r2SCAN+rVV10 with HSE06 band edges gives Fm-3m Ir(100) on P63/mmc YCuO2(11-22) (remark: this method failed a lab check: a barrier's change between two metals on one substrate) an electron barrier of 2.62 eV and a hole barrier of 1.31 eV.

r2SCAN predicts that In in place of Si at the interface of C49-TiSi2(010) on Si(001) (1.69×10¹⁴ per cm²) (remark: a nearly equal site gives another shift; the contact is strongly strained; an idealized interface; this method failed its lab check) has an energy relative to the main interface site (in place of Si, in the interior of C49-TiSi2) of 1.49 eV.

BLYP predicts that RuKO<sub>3</sub> [Pm-3m, no. 221] has a density of states within about 0.4 eV of the Fermi level of 0.755 states/eV per atom.

r2SCAN+rVV10 gives epitaxial BaO/Si(100), with 4 added O atoms (remark: an idealized interface; not checked against measurements) an inverse interface capacitance with frozen ions of 8.1 m²/F and an added equivalent oxide thickness with frozen ions of 2.8 Å.